Simulation summary

Formula	Space group	observed	Theory	Remark	Enthalpy of formation [eV atom⁻¹]
Ni4ZrHf2P4	Pm, #6	-	r2SCAN	-	-1.03
Mo3Ge2	P4132, #213	-	r2SCAN	-	0.31
HgCu2PbTe4	I-42m, #121	-	r²SCAN+rVV10	-	-0.12
cotunnite-type strontium hydride	-	formation enthalpy -42.3 kcal/mol (distorted PbCl2 type)	r²SCAN+D3	-	-0.70
Al3Pd7	C2/m, #12	-	vdW-DF3-opt2	doubtful: it includes the strain energy of another functional's geometry	-0.75
Ga3Ir4La2Ge	P-4m2, #115	-	r2SCAN	-	-0.82
BaSrB2F10	Imm2	-	SG4	doubtful: it includes the strain energy of another functional's geometry	-3.27
Al4YCa	F-43m, #216	-	r2SCAN	-	-0.46